DFT results

When PbMg3Se2Te2 in Cm is calculated with MACE-MPA-0 (machine-learned potential), the ΔEf is -0.86 eV/atom.

When tetragonal CsICl4 in I4/mcm, #140 is calculated with r2SCAN+rVV10, the ΔEf is -1.07 eV/atom.

We ran r2SCAN+rVV10 on monoclinic NaLi2NbSe4 in C2, #5 and found that its ΔEf is -1.15 eV/atom.

Experimentally, FeSi2 (Cmce) has a formation enthalpy of -18.6 kcal/mol (298 K). We ran r2SCAN on FeSi2 in C2/m and found that its ΔEf is -0.15 eV/atom.